First-principles data

r2SCAN gives ZnBiInS4 (space group Imma) a formation energy from the elements of -0.7 eV atom⁻¹.
r2SCAN predicts that Ta2Ti2MoP5 (space group P-6m2) has a formation energy from the elements of -1.0 eV atom⁻¹.
r2SCAN predicts that Sn$_{2}$RhBaGe (space group I4mm) has a formation energy from the elements of -0.6 eV atom⁻¹.
LDA gives C27H20OSe2 (space group P-1) (remark: doubtful: it includes the strain energy of another functional's geometry) a formation energy from the elements of 0.0 eV atom⁻¹.